| Formula | Space group | Method | Remark | Result |
|---|---|---|---|---|
| monoclinic CrTeSe | C2/m, no. 12 | r²SCAN+rVV10 | - | total magnetic moment 2.50 μB per formula unit |
| rhombohedral K<sub>4</sub>BeAs<sub>2</sub> | R-3m, no. 166 | r²SCAN+rVV10 | - | net magnetic moment 0.00 μB per formula unit |
| hexagonal Zr<sub>5</sub>Al<sub>3</sub>S | P6<sub>3</sub>/mcm, no. 193 | r2SCAN meta-GGA | - | net moment per formula unit 0.23 μB |
| tetragonal CsLi<sub>3</sub>F<sub>4</sub> | P4/nmm, no. 129 | r²SCAN+rVV10 | - | magnetic moment per formula unit 0.00 μB |
| cubic Na<sub>2</sub>PtBr<sub>6</sub> (disodium hexabromoplatinate) | Fm-3m, no. 225 | r²SCAN+rVV10 | - | total magnetic moment per formula unit 0.00 μB |
| trigonal MnPtTe<sub>2</sub> | P-3m1, no. 164 | r2SCAN meta-GGA | another spin order may be lower | total spin moment 3.86 μB per formula unit |
| orthorhombic BaPdC<sub>8</sub> | Pmm2, no. 25 | r²SCAN+rVV10 | - | total spin moment 0.00 μB/formula unit |
| monoclinic Ba<sub>2</sub>V<sub>3</sub>O<sub>9</sub> | P2<sub>1</sub>, no. 4 | r2SCAN meta-GGA | other calculations of this phase find no net moment | net moment per formula unit 0.99 μB |
| CsTa5W4Si18N36 | P-6, no. 174 | DFT (PBEsol) | - | magnetic moment 0.00 μB per formula unit |
| monoclinic Y<sub>4</sub>ON | P2<sub>1</sub>/m, no. 11 | revTPSS | - | total spin moment per formula unit 0.00 μB |
| La3PtGe3 | Imm2 | r2SCAN meta-GGA | the magnetic order is undecided | net moment per formula unit 0.68 μB |
| monoclinic MnNi<sub>2</sub>PdPt | P2<sub>1</sub>/m, no. 11 | r2SCAN meta-GGA | - | total magnetic moment 6.1 μB/formula unit |